DFT results

## tetragonal Ba2ZnN2(110)/tetragonal AgInS2(101) junction
r2SCAN+rVV10 with HSE06 band edges results
valence band offset Ev(Ba2ZnN2) − Ev(AgInS2): 0.44 eV
conduction band offset Ec(Ba2ZnN2) − Ec(AgInS2): 0.17 eV

## rhombohedral RbTmS2(10-14)/wurtzite-derived Mg2PN3(100) junction
r2SCAN+rVV10 with HSE06 band edges results
remark: 4f levels left out
valence band offset Ev(RbTmS2) − Ev(Mg2PN3): -0.300 eV
conduction band offset Ec(RbTmS2) − Ec(Mg2PN3): -2.27 eV

## orthorhombic BaTiO3(010)/tetragonal CuBSe2(101) junction
r2SCAN+rVV10 with HSE06 band edges results
valence band offset Ev(BaTiO3) − Ev(CuBSe2): -2.84 eV
conduction band offset Ec(BaTiO3) − Ec(CuBSe2): -1.67 eV

## hexagonal WS2(0001)/chalcopyrite AgGaTe2(103) junction
r2SCAN+rVV10 with HSE06 band edges results
valence band offset Ev(WS2) − Ev(AgGaTe2): -0.49 eV
conduction band offset Ec(WS2) − Ec(AgGaTe2): -0.04 eV

## orthorhombic Ag2SO4(001)/hexagonal ZnO(11-20) junction
r2SCAN+rVV10 with HSE06 band edges results
valence band offset Ev(Ag2SO4) − Ev(ZnO): 0.438 eV
conduction band offset Ec(Ag2SO4) − Ec(ZnO): 1.08 eV

## tetragonal InGaP2(112) [zincblende (110)]/tetragonal AlInP2(112) [zincblende (110)] junction, fit 2
HSE results
remark: not checked against measurements
valence band offset Ev(InGaP2) − Ev(AlInP2): 0.25 eV
conduction band offset Ec(InGaP2) − Ec(AlInP2): -0.14 eV

## chalcopyrite AgGaTe2(110)/SiC(110) (F-43m) junction
r2SCAN+rVV10 with HSE06 band edges results
valence band offset Ev(AgGaTe2) − Ev(SiC): 1.08 eV
conduction band offset Ec(AgGaTe2) − Ec(SiC): -0.09 eV

## orthorhombic Si2N2O(110)/trigonal TiS2(0001) junction
r2SCAN+rVV10 with HSE06 band edges results
valence band offset Ev(Si2N2O) − Ev(TiS2): -1.48 eV
conduction band offset Ec(Si2N2O) − Ec(TiS2): 4.56 eV

## orthorhombic BaPdS2(110)/hexagonal InN(11-20) junction
r2SCAN+rVV10 with HSE06 band edges results
valence band offset Ev(BaPdS2) − Ev(InN): 0.24 eV
conduction band offset Ec(BaPdS2) − Ec(InN): 0.76 eV

## hexagonal CdS(10-10)/tetragonal SnO2(110) junction
HSE results
remark: this method missed its lab check
valence band offset Ev(CdS) − Ev(SnO2): 1.38 eV
conduction band offset Ec(CdS) − Ec(SnO2): 0.71 eV

## P-4m2 AlInAs2(001) [zincblende (100)] on F-43m CdSe(100), fit 4
r2SCAN+rVV10 results
remark: not checked against measurements
valence band offset Ev(AlInAs2) − Ev(CdSe): 0.33 eV
conduction band offset Ec(AlInAs2) − Ec(CdSe): 0.54 eV

## orthorhombic Ca3SiO(110)/hexagonal MoSe2(0001) junction
r2SCAN+rVV10 with HSE06 band edges results
valence band offset Ev(Ca3SiO) − Ev(MoSe2): 1.14 eV
conduction band offset Ec(Ca3SiO) − Ec(MoSe2): 0.288 eV